First-principles data

PBEsol on HSE06 bands with spin–orbit coupling predicts that InSc$_{2}$N$_{3}$ (I4/mmm) has a longitudinal hole mobility μ$_{h}$ (along the stress, T = 300 K) of 2.332 cm²/Vs.